Computed values

compound	symmetry	method	remark	result
schreibersite (triiron phosphide)	-	vdW-DF2	-	volume of the conventional unit cell (32 atoms) 386.2 Å³
Cd12Ba2Li5	R-3m	r2SCAN+rVV10	-	volume of the conventional unit cell (hexagonal axes, Z = 3) 1292 Å³
VO2	I41/amd	MACE-MPA-0 (machine-learned potential)	-	volume of the conventional unit cell (12 atoms) 138.6 Å³; volume per atom 11.55 Å³
Ga3Ir2Sr3	Cmcm	DFT-r2SCAN	-	volume of the conventional unit cell (32 atoms) 779.5 Å³; volume per atom 24.36 Å³
Sn2Cu4Sr	I4/mcm	DFT-r2SCAN	-	volume of the conventional unit cell 517.4 Å³; number of formula units Z 4
Fe2GeSi	P21	MACE-MPA-0 (machine-learned potential)	-	volume of the conventional unit cell 93.77 Å³; number of formula units Z 2
BiSbSTeSe	Cm	HSE06+D3(BJ)	-	volume of the conventional unit cell 543.4 Å³; number of atoms in the cell 20
SnTi5	Cmmm	r2SCAN+D3(BJ)	-	volume of the conventional unit cell 209.0 Å³; number of atoms in the cell 12
Y2In3N5	P21	DFT-r2SCAN	-	volume of the conventional unit cell 330.2 Å³; number of formula units Z 2; volume per atom 16.51 Å³
CsAuCuTe2	Cmme	DFT-HSE06	doubtful: it relaxed to a cell whose proportions differ from the given one's by over 8%	volume of the conventional unit cell (Z = 4) 680.9 Å³
W7CrB8	C2	DFT-r2SCAN	-	volume of the conventional unit cell 324.5 Å³; number of atoms in the cell 32; volume per atom 10.14 Å³
Ni7Co4Fe	P-1	SevenNet-0 (machine-learned potential)	-	volume of the conventional unit cell 131.8 Å³; number of formula units Z 1
GaCu5Y6	Cmmm	DFT-r2SCAN	-	volume of the conventional unit cell 507.6 Å³; number of formula units Z 2
ScY2LaP4	P2/m	DFT-PBEsol	-	volume of the conventional unit cell (Z = 1) 177.9 Å³
Sc2Y2Ge2O	I4/mmm	DFT-r2SCAN	-	volume of the conventional unit cell 277.5 Å³; number of formula units Z 2; volume per atom 19.82 Å³
Al9CuAgIr	P4mm	MACE-MPA-0 (machine-learned potential)	-	volume of the conventional unit cell (Z = 1) 182.7 Å³
NbHfZr2Se8	C2/m	vdW-DF	-	volume of the conventional unit cell 646.1 Å³; number of formula units Z 2
InAl3N2Sb2	Cm	DFT-r2SCAN	-	volume of the conventional unit cell (16 atoms) 325.1 Å³; volume per atom 20.32 Å³
Ca2Ta2VO8	C2/c	r2SCAN+U	-	volume of the conventional unit cell 640.1 Å³; number of atoms in the cell 52
PbF4	C2/c	rVV10	-	volume of the conventional unit cell 261.2 Å³; number of atoms in the cell 20; volume per atom 13.06 Å³
niningerite (magnesium monosulfide)	-	r2SCAN+D3(BJ)	-	volume of the conventional unit cell 138.3 Å³; number of formula units Z 4; volume per atom 17.29 Å³
VB4	Immm	DFT-HSE06	-	volume of the conventional unit cell 77.12 Å³; number of formula units Z 2; volume per atom 7.712 Å³
Zn4Mg2S5Te	Cm	MACE-MPA-0 (machine-learned potential)	-	volume of the conventional unit cell (24 atoms) 544.0 Å³
SbAs2	C2/m	r2SCAN+rVV10	-	volume of the conventional unit cell 299.2 Å³; number of formula units Z 4; volume per atom 24.93 Å³
TaCu5	P4/mmm	DFT-PBEsol	-	volume of the conventional unit cell (6 atoms) 74.80 Å³
CsLiTe	Pnma	DFT (LDA)	-	volume of the conventional unit cell 432.0 Å³; number of formula units Z 4; volume per atom 36.00 Å³
NiAgRu2	P4/mmm	DFT-r2SCAN	-	volume of the conventional unit cell (Z = 1) 54.58 Å³
GaNiNb	Cmcm	DFT-PBE	-	volume of the conventional unit cell (Z = 8) 340.8 Å³; volume per atom 14.20 Å³
SrRa3Po4	Cmmm	r2SCAN+rVV10	-	volume of the conventional unit cell (Z = 2) 753.4 Å³; volume per atom 47.09 Å³
PbSi3C2Ge2	Cmm2	DFT-r2SCAN	-	volume of the conventional unit cell (Z = 2) 269.6 Å³
RuPtO4	Cmmm	r2SCAN-L	-	volume of the conventional unit cell 130.5 Å³; number of atoms in the cell 12
Al2SeS	P-6m2	PBE+D3(BJ)	-	volume of the conventional unit cell 184.0 Å³; number of atoms in the cell 8